When MgBe₂H₆ (space group #12) is calculated with r2SCANh, the cell volume is 175.7 Å³ and the number of atoms in the cell is 18.
When Ca₂SnS₄ (space group #55) is calculated with HISS, the cell volume V is 316.2 Å³, the number of formula units Z is 2 and the volume per atom is 22.59 Å³.
When W3Mo2 (space group C2/m) is calculated with PBEsol, the volume of the conventional unit cell (10 atoms) is 155.7 Å³.
When SrCo₂As₂ (space group #139) is calculated with PBEsol, the unit cell volume (10 atoms) is 175.5 Å³ and the volume per atom is 17.55 Å³.
We ran HISS on Pt₃Se₈ (space group #148) and found that its unit cell volume (hexagonal axes) is 680.1 Å³ and its number of atoms in the cell is 33.
When YbMg2Sb2 (space group P-3m1) is calculated with PET-OMat-S (machine-learned potential) (remark: doubtful: it relaxed to a cell whose proportions differ from the given one's by over 8%), the unit cell volume is 134.7 Å³ and the number of atoms in the cell is 5.
We ran r2SCAN+rVV10 on Rb₂TiF₅ (space group #123) and found that its unit cell volume (16 atoms) is 302.2 Å³.
When SrPtI₆ (space group #15) is calculated with r2SCAN+rVV10, the cell volume is 1188 Å³, the number of atoms in the cell is 32 and the volume per atom is 37.11 Å³.
We ran PBEsol on VW₃ (space group #71) and found that its cell volume (Z = 2) is 120.1 Å³.
When ThZrTiO₆ (space group #8) is calculated with r2SCAN+rVV10, the unit cell volume (18 atoms) is 246.6 Å³.
We ran PBE on θ-Ga₂Cu (space group #123) and found that its unit cell volume (3 atoms) is 51.47 Å³.
We ran r²SCAN on HfNbCAs (space group P63mc) and found that its cell volume V is 119.9 Å³ and its number of formula units Z is 2.
When Hf₅Al₄ (space group #193) is calculated with vdW-DF3-opt2, the unit cell volume (18 atoms) is 343.6 Å³.
We ran PBE on In₃PAs₂ (space group #119) and found that its unit-cell volume (Z = 2) is 342.5 Å³.
We ran r²SCAN on LiBC (space group P63/mmc) and found that its unit cell volume is 91.68 Å³ and its number of formula units Z is 4.
We ran BEEF-vdW on PbSn₅Se₆ (space group #12) and found that its unit cell volume is 698.5 Å³ and its number of atoms in the cell is 24.
When antifluorite Mg₂C is calculated with r²SCAN, the unit cell volume (Z = 4) is 159.4 Å³.
When ThMn12-type TiBe₁₂ is calculated with PBEsol, at 300 K with vibrations, on the crystal relaxed again in that, the unit cell volume (Z = 2) is 224.4 Å³.
When BaAg2AlS4 (space group I222) is calculated with r2SCAN+SOC, the conventional cell volume (Z = 2) is 366.8 Å³ and the volume per atom is 22.92 Å³.
We ran PBEsol on TaTi₂CoSi₄ (space group #47) and found that its unit cell volume is 108.9 Å³ and its number of atoms in the cell is 8.
When β-tin Ge is calculated with GFN1-xTB (tight binding), the volume of the conventional unit cell (4 atoms) is 76.87 Å³.
When Sr₂Pb₂BrCl₇ (space group #6) is calculated with r2SCAN+rVV10, the unit cell volume is 316.0 Å³, the number of formula units Z is 1 and the volume per atom is 26.33 Å³.
When Ca₄HgSe₅ (space group #166) is calculated with r²SCAN, the cell volume V (hexagonal axes) is 775.4 Å³ and the number of atoms in the cell is 30.
When BaHo2CuO5 (space group Pnma) is calculated with RPBE, the unit cell volume (Z = 4) is 515.9 Å³.